orthorhombic Ba<sub>7</sub>Ga<sub>4</sub>Sb<sub>9</sub> [Pmmn, no. 59] by r2SCAN+rVV10 -> elastic constant C<sub>44</sub> 7.9 GPa, elastic constant C<sub>55</sub> 18.2 GPa, elastic constant C<sub>66</sub> 23.4 GPa
Sr4Hf3SnO12 [P-1] by r2SCAN -> elastic constant C<sub>24</sub> 1.7 GPa, elastic constant C<sub>25</sub> -0.1 GPa, elastic constant C<sub>26</sub> 0.3 GPa, elastic constant C<sub>34</sub> 2.0 GPa, elastic constant C<sub>35</sub> 0.0 GPa, elastic constant C<sub>36</sub> -1.1 GPa